Calculated properties

## Am5As2O10Cl (C2/m, No. 12)
DFT-r2SCAN results
energy separation to the next valence band of the same spin: 0.02 eV

## Er5Ru2O12 (C2/m, No. 12)
DFT-r2SCAN results
energy separation to the next valence band of the same spin: 0.01 eV